Formula	Space group	System	Theory	Remark	Result
Ni$_{11}$NbO$_{20}$B$_4$	C2/c, no. 15	-	r2SCAN+U	the magnetic order is undecided	total magnetic moment per atom 0.03 μB per atom
W$_3$NbSe$_6$Te$_2$	P3m1, no. 156	bismuth on the tellurium site (Bi$_{Te}$) (site 1 of 2), 1 in every 6 substituted	r2SCAN+rVV10	-	cell length a 3.394 Å; c-axis lattice parameter 26.69 Å; average bond length at the dopant site (3 nearest neighbors) 2.888 Å; volume change per atom 0.132 %
Fe2SnPb	Imm2	-	PBEsol+DMFT	-	largest lasting magnetic moment of any d shell in the paramagnetic regime 1.878 Bohr magnetons; max. instantaneous d moment 2.357 Bohr magnetons
NiMg$_3$O$_4$	Pm-3m, no. 221	ε_[110] = -3%, uniaxial	r2SCAN+rVV10	-	calculated energy band gap 2.71 eV
CuCa$_3$Ba$_3$Sb$_2$	P-62m, no. 189	(10-10) surface	r2SCAN	-	work function Φ 2.04 eV
Cd2ZnS3	Imm2	S on Zn's site	HSE06	-	(+/2+) charge transition level above the VBM 0.25 eV; (+/2+) charge transition level below the CBM 2.11 eV; (0/+) charge transition level above the VBM 0.93 eV; (0/+) charge transition level below the CBM 1.43 eV; (−/0) charge transition level above the VBM 1.85 eV; (−/0) charge transition level below the CBM 0.51 eV
FeKF$_4$	Pnma, no. 62	-	r2SCAN+U	-	EFG tensor eigenvalue V$_{zz}$ for Fe -7.30 ×10²¹ V/m²; electric field gradient asymmetry η at the iron nucleus 0.02
SnHf$_3$Se$_7$Te	P3m1, no. 156	-	TM	-	average DOS within approximately ±0.4 eV of the Fermi level 0.205 states/eV per atom